* spinel manganese gallate, at T = 300 K: r2SCAN+U lattice heat conductivity 16 W/mK, κ$_{L}$ (isotopically pure) 16 W/mK, lattice thermal conductivity at a grain size of 100 nm 7.8 W/mK, lattice component of thermal diffusivity 5.5 mm²/s, volumetric heat capacity at constant volume 2.94 MJ/(m³ K), heat-capacity-weighted mean anharmonic linewidth relative to frequency (%) 1.8
* orthorhombic Sr$_{2}$VO$_{4}$Cl (Pbcm), at T = 300 K: r2SCAN meta-GGA third-order force as a percentage of the second-order force for classical thermal displacements 16, four-phonon scattering as a percentage of all scattering of heat-carrying phonons 8, Wigner coherence term as a percentage of total κ$_{L}$ 17
* La2ZnPdO6 (P21/c), Pd on La's site: r2SCAN with HSE06 band edges unpaired-electron count n$_{unp}$ at a net charge of +1 0.00, unpaired-electron count n$_{unp}$ at a net charge of 0 1, unpaired-electron count n$_{unp}$ at a net charge of -1 0.00
* rhombohedral ordered Mg$_{0.75}$Zn$_{0.25}$Cu$_{2}$ (R3m): r2SCAN meta-GGA reflectivity (450 nm) 63 %, reflectivity (550 nm) 75 %, reflectivity (633 nm) 75 %, reflectivity (650 nm) 76 %
* tetragonal intermetallic Co$_{2}$Rh$_{4}$Be$_{2}$Al$_{3}$ (I4/mmm), double counting: fixed, bands: pbesol, kelvin: 600: PBEsol+DMFT at 600 K with a fixed double counting magnetic-ion share of the DMFT DOS at the gap edge where that share is smaller (0 if gapless or if a wide band sets the gap) 0.00 %
* orthorhombic yttrium iridium silicide (Y$_{2}$IrSi) (Amm2), -1% axial strain in the [001] direction: HISS calculated E$_{gap}$ 0.0 eV
* LaCe3Pr2N6 (C2/m): r2SCAN meta-GGA electric field gradient V$_{zz}$ at La -6.07 ×10²¹ V/m², La quadrupolar asymmetry parameter η$_{Q}$ 0.29, absolute value of eQV_zz/h at the lanthanum nucleus 30.3 MHz, highest nuclear quadrupole resonance frequency of lanthanum 6.43 MHz
* B3 aluminum arsenide, +3% [001]/[110] shear strain: DFT (PBEsol) calculated lowest direct bandgap 1.752 eV; vs measured: unstrained AlAs (F-43m): smallest direct gap = 3.01 eV (300 K)
* tetragonal intermetallic AgPtCuAl$_{5}$ (P4mm), +0.75% axial strain in the [001] direction: r2SCAN meta-GGA average DOS within approximately ±0.2 eV of the Fermi level 0.272 states/eV per atom, E$_{strain}$ 0.412 meV per atom, stress along the uniaxial loading direction (positive for tension) 0.947 GPa
* rhombohedral intermetallic Zn$_{17}$Al$_{2}$ (R-3m): r2SCAN meta-GGA mean Bader atomic volume of zinc 15.4 Å³, mean Bader atomic volume of aluminum 16.3 Å³
* cubic nickel zinc antimonide (Ni$_{2}$ZnSb) (Fm-3m): HSE06 hybrid DFT calculated E$_{gap}$ 0.0 eV
* Sc2Ge2O5 (P-3m1): r2SCAN+rVV10 median optical transition energy 5.181 eV
* CaCoN (P42/mmc), double counting: fixed, bands: pbesol, kelvin: 600: PBEsol+DMFT at 600 K with a fixed double counting magnetic-ion share of the DMFT DOS at the gap edge where that share is smaller (0 if gapless or if a wide band sets the gap) 0.00 %
* Zr6Fe2Al (Immm): r2SCAN meta-GGA calculated E$_{gap}$ 0.0 eV
* tetragonal uranium palladium antimonide (UPdSb$_{2}$) (P4/nmm): DFT (PBEsol) a-axis lattice constant 4.304 angstrom, c-axis length 9.435 angstrom, mass density 11.17 g/cm3, avg. NN distance r$_{NN}$ 2.910 angstrom, distance from antimony to the closest atom in its first coordination shell 2.746 angstrom, longest Sb–X distance (X = first-shell neighbor) 3.217 angstrom
* 2D heterostructure MoTeS/Mo$_{0.5}$W$_{0.5}$Te$_{2}$: r2SCAN+rVV10 with HSE06 band edges conduction band lineup (MoTeS measured from Mo$_{0.5}$W$_{0.5}$Te$_{2}$) -0.961 eV